DFT results

compound  symmetry  functional  result
Sc5Sn3/silicon (001)  -  r2SCAN meta-GGA  interfacial energy γ 0.37 J m⁻²
Li3SnV4O12  P1, triclinic  r2SCAN+U  saturation magnetisation μ_0M_s 0.18 T
Y4GeAs2Se  P2/m, monoclinic  r2SCAN meta-GGA  ε1 at 633 nm 7.5; dielectric loss factor ε″ at 633 nm wavelength 9.0
Ba3Pb3Sr2Ta4O18  P-6, hexagonal  DFT (PBEsol)  average ε∞ 4.644; directionally averaged long-wavelength refractive index 2.155; ne − no -0.255